Simulation summary

## alpha-tin (space group Fd-3m, cubic)
r2SCAN meta-GGA results
volume of the unit cell (8 atoms): 283.4 Å³
volume per atom: 35.42 Å³

## AlC<sub>2</sub>TiW<sub>2</sub> (space group P6<sub>3</sub>/mmc, hexagonal)
r2SCAN meta-GGA results
unit cell volume: 145.2 Å³
number of formula units Z: 2

## Cd<sub>3</sub>SnTe<sub>4</sub> (space group P4/mmm, tetragonal)
DFT (PBE) results
unit cell volume (Z = 1): 237.5 Å³

## Ag<sub>4</sub>AuCuTa<sub>2</sub>Te<sub>8</sub> (space group I-4m2, tetragonal)
r2SCAN meta-GGA results
volume of the conventional unit cell: 1014 Å³
number of atoms in the cell: 32